DFT results

When Cd1 Ir1 La1 (No. 189) is calculated with PET-OMat-S (machine-learned potential), the unit cell volume (Z = 3) is 210.7 Å³.
When V6GeGa (Pm-3) is calculated with DFT-PBEsol, the cell volume V (Z = 1) is 105.8 Å³.
We ran PBE+D3 on calcite CaCO3 (R-3c) and found that its cell volume V (hexagonal axes, Z = 6) is 374.1 Å³.
We ran rev-vdW-DF2 on ScB3N4 (C2/m) and found that its cell volume is 278.9 Å³ and its number of formula units Z is 4.
We ran DFT-PBEsol on S10 Sb1 Ta3 (No. 99) and found that its unit cell volume (14 atoms) is 523.2 Å³.
We ran DFT-PBEsol on Al1 O4 W1 (No. 65) and found that its conventional cell volume is 118.9 Å³ and its number of atoms in the cell is 12.
We ran MACE-MPA-0 (machine-learned potential) on MgGeSbAs (P1) and found that its unit-cell volume is 460.7 Å³ and its number of formula units Z is 4.
We ran revPBE on Mg4In2SbAs (P4/mmm) and found that its cell volume is 190.6 Å³ and its number of formula units Z is 1.
When Al1 As1 Ga1 Sb1 (No. 10) is calculated with MS0, the cell volume V is 214.1 Å³ and the number of formula units Z is 2.
When Br1 Cl2 I1 Ti2 (No. 31) is calculated with r2SCAN+U+rVV10, the cell volume V is 336.8 Å³ and the number of formula units Z is 2.
When thortveitite-type Mn2As2O7 is calculated with DFT-r2SCAN, the unit cell volume is 277.4 Å³ and the number of atoms in the cell is 22.
We ran DFT-r2SCAN on Ru3 Si1 Zn2 (No. 65) and found that its unit-cell volume is 156.4 Å³ and its number of atoms in the cell is 12.
We ran DFT-HSE06 on Au1 Hf1 Ni1 Si2 (No. 119) and found that its cell volume (Z = 2) is 150.8 Å³.
We ran DFT-r2SCAN on CsPO2 (P3121) and found that its unit cell volume is 279.0 Å³ and its number of atoms in the cell is 12.
We ran DFT-r2SCAN on Ga5 N1 P4 (No. 82) and found that its volume of the conventional unit cell (Z = 2) is 362.0 Å³ and its volume per atom is 18.10 Å³.
When La4PoTe3 (Pm-3m) is calculated with rev-vdW-DF2, the volume of the unit cell is 278.0 Å³ and the number of atoms in the cell is 8.
When Au2 Zn1 (No. 164) is calculated with DFT-r2SCAN, the unit cell volume (3 atoms) is 49.59 Å³.
When Al1 Ga1 Se3 (No. 12) is calculated with DFT-PBE, the unit cell volume is 462.1 Å³, the number of atoms in the cell is 20 and the volume per atom is 23.10 Å³.
When AlIn3Sb4 (P-43m) is calculated with DFT-PBE, the unit cell volume is 281.7 Å³ and the number of atoms in the cell is 8.
We ran DFT-r2SCAN on Mo6 Ti2 V1 (No. 12) and found that its unit-cell volume is 276.8 Å³ and its number of atoms in the cell is 18.
When Na3Mg2SbS6 (C2/m) is calculated with DFT-HSE06, the volume of the conventional unit cell is 481.7 Å³, the number of formula units Z is 2 and the volume per atom is 20.07 Å³.
We ran DFT-HSE06 on Ag1 Al6 Cu2 Ni1 (No. 156) and found that its unit cell volume is 151.3 Å³ and its number of formula units Z is 1.
We ran r2SCAN+rVV10 on Br2 La2 Pt1 (No. 166) and found that its volume of the conventional unit cell (hexagonal axes, Z = 3) is 473.7 Å³.
When Mg4 O5 Zn1 (No. 87) is calculated with HSE06+D3, the conventional cell volume is 181.2 Å³ and the number of formula units Z is 2.